Calculated properties

melt-quenched amorphous Hf-Sc-Si-Al-O-N (cation ratio Hf:Sc:Si:Al = 58:23:14:5, N/(N+O) = 0.5)
functional: r2SCAN+rVV10
remark: a learned potential made the glass; this method failed its lab check; its conductivities tend to be low
κ_AF at 600 K: 0.917 W/(m·K)